ZrVS4 (Pc)
functional: BLYP
remark: another spin order may be lower
magnetic moment per formula unit: 1.00 μB

LaYPd6 (P4/mmm)
functional: DFT (r2SCAN)
magnetic moment per formula unit: 0.00 μB

BiOF (R-3m)
functional: DFT-PBE
total magnetic moment: 0.00 μB/formula unit

LiMnIrH6 (Cm)
functional: DFT (r2SCAN)
total spin moment: 0.00 μB/formula unit

Cs2MgGeTe2S2 (P-421m)
functional: HSEsol
net moment per formula unit: 0.00 μB

Ba2Ni3N2 (Aea2)
functional: DFT (r2SCAN)
remark: the magnetic order is undecided
total magnetic moment: 1.18 μB/formula unit

Cs4CaCr3I12 (Im-3)
functional: DFT (r2SCAN)
total magnetic moment: 12.0 μB per formula unit

NaMnO2 (P2/c)
functional: DFT-PBEsol
net moment: 0.00 μB/formula unit

Hf2InN (P63/mmc)
functional: DFT (r2SCAN)
magnetic moment per formula unit: 0.00 μB

HfZr4N5 (R-3m)
functional: DFT-PBEsol
total spin moment: 0.00 μB per formula unit

Ba3SrV2O9 (P63/mmc)
functional: PBE+U
magnetic moment: 0.00 μB per formula unit

BaSb (P63/mmc)
functional: r2SCAN+rVV10
net magnetic moment: 0.00 μB per formula unit

Cr2Pd2AgAu3 (Fmmm)
functional: DFT (LDA)
remark: another spin order may be lower
total magnetic moment: 8.34 μB/formula unit

Na2AuP (P63/mmc)
functional: hybrid DFT (HSE06)
magnetic moment: 0.00 μB per formula unit

Rb3Cr(O2)4 (I-42m)
functional: DFT (r2SCAN)
net magnetic moment per formula unit: 1.00 μB

Ag2Ni2TeO6 (C2/m)
functional: AM05+U
remark: other calculations of this phase find no net moment
magnetic moment: 3.98 μB per formula unit

Cu3MgFe8O16 (P-4m2)
functional: r2SCAN+U
total magnetic moment: 37.00 μB per formula unit

TiN (P-6m2)
functional: hybrid DFT (HSE06)
remark: another spin order may be lower
magnetic moment: 0.93 μB/formula unit

FeNi9Pd2 (P4/mmm)
functional: DFT-PBEsol
remark: another spin order may be lower
total magnetic moment per formula unit: 9.18 μB

NaNbO3 (Pbcm)
functional: DFT (r2SCAN)
magnetic moment: 0.00 μB per formula unit

Fe5Pt3 (I-4m2)
functional: DFT (r2SCAN)
remark: another spin order may be lower
net magnetic moment: 15.79 μB per formula unit

W2Ir3Co3 (P-6m2)
functional: mTASK
remark: another spin order may be lower
net magnetic moment per formula unit: 3.98 μB

Lu2TiCoO6 (Fm-3m)
functional: DFT-PBEsol
remark: another spin order may be lower
net moment: 0.89 μB per formula unit

LiLaMo6Se6S2 (P1)
functional: r2SCAN+rVV10
total spin moment: 0.00 μB/formula unit

Fe2Co (Fmmm)
functional: DFT (LDA)
remark: another spin order may be lower
magnetic moment per formula unit: 6.41 μB

orthorhombic Mo2NiB2
functional: DFT (r2SCAN)
total spin moment per formula unit: 0.00 μB

ZnAl3SnN5 (I-4)
functional: DFT (r2SCAN)
magnetic moment: 0.00 μB per formula unit

GaAl2BC3 (P63cm)
functional: DFT (r2SCAN)
net moment: 0.00 μB/formula unit

Co4GaSn3 (R3)
functional: DFT (r2SCAN)
net magnetic moment: 3.00 μB/formula unit

Fe4CoNiB4 (C2/m)
functional: HSE03
remark: another spin order may be lower
magnetic moment: 13.70 μB per formula unit

Be2SiP3 (Imm2)
functional: DFT (r2SCAN)
net moment: 0.00 μB/formula unit

ScZr2N3 (Immm)
functional: DFT (r2SCAN)
magnetic moment per formula unit: 0.00 μB